Calculated properties

| Crystal | Symmetry | System | Theory | Remark | Result |
|---|---|---|---|---|---|
| NbRh2Cu | P4/mmm | - | r2SCAN meta-GGA | - | B0 239 GPa |
| Ba2LaCu5S6 | C2/m | - | r2SCAN meta-GGA | - | one-dimensional rms displacement of Ba atoms at 298 K 0.103 Å; one-dimensional rms displacement of La atoms at 298 K 0.084 Å; one-dimensional rms displacement of Cu atoms at 298 K 0.125 Å; one-dimensional rms displacement of S atoms at 298 K 0.095 Å |
| Pd (001) on a BaWO4 (101) substrate | - | - | r²SCAN+rVV10 with HSE06 band edges | - | barrier height ΦBn 3.16 eV |
| Sb2AsS2 | C2/m | - | r2SCAN meta-GGA | - | slope of the VB edge energy vs. temperature at T = 300 K in a fixed cell 0.05 meV/K; zero-point renormalization of the valence band maximum at fixed lattice parameters 17 meV; VB edge energy shift ΔEv at 300 K excluding lattice expansion 26 meV |
| Rb3Mg2Cl7 | I4/mmm | - | r²SCAN+rVV10 | - | cell volume per atom 26.6 Å3/atom |
| MnRh2S4 | Fd-3m | - | r2SCAN meta-GGA | - | shear modulus G 41.7 GPa; tensile modulus 110 GPa; negative ratio of transverse to axial strain 0.32; theoretical density 5.15 g/cm3; inverse volume compressibility 104 GPa; universal anisotropy index A^U 0.06 |
| WHf2SSe5 | Cm | - | optB88-vdW | doubtful: it includes the strain energy of another functional's geometry | formation energy -1.05 eV atom⁻¹ |
| YMgGa4 | P-6m2 | - | r2SCAN meta-GGA | - | λ_dip (reflectance) 550 nm; reflectance at the dip minimum 62 % |
| Y3CBi | Cmcm | no spin | rev-vdW-DF2 | - | theoretical density 6.75 g/cm3 |
| Li3Pd3Zn2 | R3m | - | r2SCAN meta-GGA | - | imaginary part of the interband dielectric function at 0.5 eV 143; imaginary part of the interband dielectric function at 0.75 eV 57; imaginary part of the interband dielectric function at 1 eV 25; imaginary part of the interband dielectric function at 1.25 eV 14; imaginary part of the interband dielectric function at 1.5 eV 9.6; imaginary part of the interband dielectric function at 2 eV 10 |
| C7H10AgN3O3 | P-1 | - | r²SCAN+rVV10 | - | 2p-projected electron count per N site in the occupied bands 3.1; nitrogen 2p band centre (filled states only, valence band top at zero) -6.21 eV; 1s-projected electron count per H site in the occupied bands 0.6; hydrogen 1s band centre (filled states only, valence band top at zero) -6.38 eV |
| NiAlF6 | C2/m | on the lattice of PtAlF6 | r²SCAN+rVV10 | - | softest optical mode frequency at q = 0 (negative if unstable) 148.8 1/cm |
| Rb4SnS4 | P-43n | - | r²SCAN+rVV10 | - | me* 0.47 m_0 |
| Tl3Bi2CrSe6 | C2/m | - | r²SCAN+rVV10 | - | absolute value of the nuclear quadrupole coupling constant of chromium 4.35 MHz; position of the highest-frequency peak in the chromium NQR spectrum 2.18 MHz |
| ScRh3C | Pm-3m | - | r2SCAN meta-GGA | - | phonon contribution to the Helmholtz free energy (T = 50 K) 42 meV/atom; phonon contribution to the Helmholtz free energy (T = 100 K) 38 meV/atom; phonon contribution to the Helmholtz free energy (T = 200 K) 22 meV/atom; phonon contribution to the Helmholtz free energy (T = 298 K) -5 meV/atom; phonon contribution to the Helmholtz free energy (T = 600 K) -126 meV/atom; phonon contribution to the Helmholtz free energy (T = 1000 K) -345 meV/atom |
| PdRh2Te4 | C2/m | - | r2SCAN meta-GGA | - | formation energy -0.42 eV atom⁻¹ |
| TlP4N7 | Pmn21 | - | r2SCAN meta-GGA | - | me* 1.00 m_0 |
| Ag2Zn5Ga5 | C2/m | - | r2SCAN meta-GGA | - | DOS(EF) 0.31 per eV per atom |
| CaIrO3-type magnesium metagermanate | - | Ag substitutional on Mg, 1 in 6 | r2SCAN meta-GGA | - | unit cell dimension a 2.820 Å; lattice parameter b 9.456 Å; c-axis length 7.025 Å; ⟨d⟩ from the doped site to its 8 NNs 2.334 Å; ΔV/V (per-atom volumes) 3.031 % |
| NbCoRu2 | Amm2 | - | r2SCAN meta-GGA | - | 4d-projected electron count per Nb site in the occupied bands 4.2; mean energy of the filled niobium 4d states measured from the Fermi level -2.70 eV; 3d-projected electron count per Co site in the occupied bands 7.7; mean energy of the filled cobalt 3d states measured from the Fermi level -2.28 eV; 4d-projected electron count per Ru site in the occupied bands 7.3; mean energy of the filled ruthenium 4d states measured from the Fermi level -2.68 eV |
| Zn2GaPN4 | I-4 | (110) surface, ending in half a plane of ZnGa over N, from the bulk band edges | HSE06 hybrid DFT | - | E_vac − E_CBM 2.69 eV |
| NiCoFeO4 | Imma | at 300 K | r²SCAN+U | - | cubic-to-harmonic force ratio in percent at classical thermal displacements 16; four-phonon share of heat-carrying phonon scattering in per cent 2; percentage of κ_lat carried by phonon coherences 1 |
| Na3Sc2InO6 | C2/m | - | r2SCAN meta-GGA | - | energy above the ground-state hull 20 meV/atom; cohesion energy 5.24 eV atom⁻¹; theoretical density 4.30 g/cm3 |
| vanadium(V) oxyfluoride | P21/c | - | r²SCAN+rVV10 | - | electron mass 16° off the c-axis 15 m_0; electron effective mass along [010] 25 m_0; effective electron mass at 16° to the a* axis 37 m_0 |
| zinc tetracyanoplatinate(100) surface | P42/mcm | terminated by a half-occupied layer of Zn, with 2 N beneath | r2SCAN meta-GGA | - | outward shift δz of outer Zn atoms with respect to mid-slab -0.16 Å |
| TbWC2 | Pnma | - | r2SCAN meta-GGA | - | N(EF) including spin-orbit coupling 0.29 per eV per atom |
| C8H10INO | P-1 | - | r²SCAN+D3(BJ) | - | me* 3.08 m_0 |
| strontium nitride | R-3 | - | r2SCAN meta-GGA | without LO-TO splitting | highest-frequency Γ mode without LO–TO splitting 411 1/cm |
| amorphous Ta2O5–Nb2O5–Bi2O3 (50 mol% Ta2O5, 30 mol% Nb2O5, 20 mol% Bi2O3) | - | - | r²SCAN+rVV10 | a learned potential made the glass; this method failed its lab check; its conductivities tend to be low | κ at 300 K in the Allen-Feldman model 0.613 W/m-K; thermal diffusivity α at 300 K 0.295 mm²/s |
| CaSn2Te3 | Immm | - | r²SCAN+rVV10 | without LO-TO splitting | highest-frequency Γ mode without LO–TO splitting 175 1/cm |
| SrAg2Au2 | I4/mmm | - | PET-MAD-S 1.6 (machine-learned potential) | without LO-TO splitting | highest-frequency Γ mode without LO–TO splitting 138 1/cm |
| CaAuIn | Pnma | - | r2SCAN meta-GGA | - | ρλ figure of merit along the worst transport axis 31.8 ×10⁻¹⁶ Ω m² |